## Pt2PdAs2 (R-3m), at the lattice parameters of PdPt2Sb2
PBEsol+DMFT results
electronic heat capacity coefficient γ: 5.345 mJ/(mol K²)

## Co8TiY3 (R3m)
PBEsol+DMFT results
electronic heat capacity coefficient γ: 51.88 mJ/(mol K²)

## TiTaSTe3 (P3m1)
PBEsol+DMFT results
electronic heat capacity coefficient γ: 11.370 mJ/(mol K²)

## VPt2S6 (C2/m), on the lattice of SnPt2S6
PBEsol+DMFT results
electronic heat capacity coefficient γ: 44.568 mJ/(mol K²)